Task: estimate the r2SCAN result for SrPuIrO6 in P-31c.
Answer: modulus of the Pu atomic spin moment with SO coupling 2.56 Bohr magnetons and modulus of the Ir atomic spin moment with SO coupling 0.69 Bohr magnetons

Q: What does HSE06 give for a $\mathrm{V_{Te}}$ (q = 0) center in ScAsTe in P4/nmm (24-atom cell) (remark: doubtful)?
A: The density of states within about 0.4 eV of the Fermi energy is 0.175 states/eV per atom.

Q: What does HSE06 with spin–orbit coupling give for holes in SrNb2O6 in Pbam?
A: The thermopower S with 1e+18 carriers/cm³ at 900 K is 811 μV/K, the thermopower S with 1e+19 carriers/cm³ at 900 K is 612 μV/K, the thermopower S with 1e+20 carriers/cm³ at 900 K is 414 μV/K and the thermopower S with 1e+21 carriers/cm³ at 900 K is 220 μV/K.

Q: What does r2SCAN+U+rVV10 give for CoMn$_{5}$O$_{12}$ in C2/m?
A: The rms displacement of Co along the a axis at 298 K is 0.053 Å, the r.m.s. amplitude of vibration of cobalt parallel to the b axis at 298 K is 0.053 Å, the rms displacement of Co along c at 298 K is 0.085 Å, the rms displacement of Mn along the a axis at 298 K is 0.053 Å, the r.m.s. amplitude of vibration of manganese parallel to the b axis at 298 K is 0.053 Å and the rms displacement of Mn along c at 298 K is 0.087 Å.

Q: What does r2SCAN give for PtCuIn in P4/nmm?
A: The N(E$_{F}$) with SOC is 0.39 per eV per atom.

Q: What does r2SCAN+rVV10 give for the fcc gold(100)/rock-salt neodymium monotelluride (100) interface?
A: The work of separation (WoS) is 1.83 J/m², the shortest interatomic distance across the interface is 2.86 Å and the CPD is 2.06 eV.

Task: estimate the r2SCAN+rVV10 result for amorphous Ge37Sb19Se44 (remark: a learned potential made the glass; this method failed its lab check; its conductivities tend to be low).
Answer: Allen–Feldman thermal conductivity κ$_{AF}$ at T = 600 K 0.177 W/m-K

Task: estimate the r2SCAN result for SrLaNi10 in No. 47.
Answer: mean atoms-in-molecules (AIM) basin volume for Sr 16.1 Å^3, mean atoms-in-molecules (AIM) basin volume for La 19.1 Å^3 and mean atoms-in-molecules (AIM) basin volume for Ni 13.4 Å^3

Q: What does r2SCAN+rVV10 give for RbKCeBr$_{6}$ in P-31c?
A: The Rb 4p orbital occupancy per atom is 6.0, the occupied Rb 4p band center relative to the valence band maximum is -8.91 eV, the K 3p orbital occupancy per atom is 6.0, the occupied K 3p band center relative to the valence band maximum is -11.60 eV, the Ce 5d orbital occupancy per atom is 2.0 and the Ce 4f orbital occupancy per atom is 1.0.

Q: What does r2SCAN+rVV10 give for InAsTe$_{3}$ in R3m?
A: The ΔE$_{f}$ is -0.18 eV atom⁻¹.

Task: estimate the r2SCAN result for Sc$_{4}$N$_{2}$S$_{3}$ in C2/m.
Answer: electron Fröhlich parameter α$_{e}$ 1.72, binding energy of the electron polaron 104 meV, polaron effective mass m*$_{p}$ (electron) 1.8 m_e, Fröhlich coupling constant α for holes 1.27, polaron binding energy E$_{p}$ (holes) 76 meV and effective mass of the hole polaron 0.92 m_e

Task: estimate the r2SCAN+rVV10 result for MnSbSe$_{2}$Br in Pnma.
Answer: Mn 3d orbital occupancy per atom 5.3, occupied Mn 3d band center relative to the valence band maximum -2.84 eV, Sb 5s orbital occupancy per atom 1.9, occupied Sb 5s band center relative to the valence band maximum -8.44 eV, Sb 5p orbital occupancy per atom 2.5 and Se 4p orbital occupancy per atom 4.6